Calculated properties

We ran HSE06 hybrid DFT on Re_W-V_S in tungstenite (WS2) [P63/mmc, #194] (remark: shallow levels aren't counted) and found that its highest stable charge is 1 e and its lowest stable charge is -1 e.
When Sn_Si-Cu_i in diamond cubic Si is calculated with HSE06 hybrid DFT (remark: shallow levels aren't counted), the highest stable charge is 1 e and the lowest stable charge is 0 e.
We ran HSE06 hybrid DFT on Mg_C-O_C in diamond (C) (remark: shallow levels aren't counted) and found that its highest stable charge is 2 e and its lowest stable charge is -2 e.
When a H_i center in zinc-blende GaP [F-43m, #216] is calculated with HSE06 hybrid DFT (remark: shallow levels aren't counted), the highest stable charge is 1 e and the lowest stable charge is -1 e.
When W_Hf-V_Zr in HfZrO4 [Pc, #7] (an ordered alloy) is calculated with HSE06 hybrid DFT (remark: the host may rearrange around W_Hf–v_Zr(+1); a level of W_Hf–v_Zr may be missing; shallow levels aren't counted), the highest stable charge is 1 e.